When As8Te3 in R-3m is calculated with r2SCAN+rVV10, the lightness (L*) is 86, the redness (a*) is 1, the b* is -5 and the C* value in CIELAB color space is 5.
When a-Si0.45La0.32Y0.12Al0.11O1.725 is calculated with r2SCAN (remark: a learned potential made the glass), the ΔEf is -3.341 eV per atom.
We ran PBEsol on the (100) surface of Rb2NiBr5 in I4mm (11.1 Å film) and found that its surface formation energy is 0.1 J m-2.
We ran PET-OMat-S (machine-learned potential) on Ag2HgSiS4 in I-42m and found that its elastic stiffness c44 is 23.10 GPa, its VRH Poisson's ratio is 0.346, its polycrystalline longitudinal elastic wave velocity vl is 3.938 km/s, its vt (polycrystal) is 1.909 km/s and its ΘD (elastic) is 224.6 K.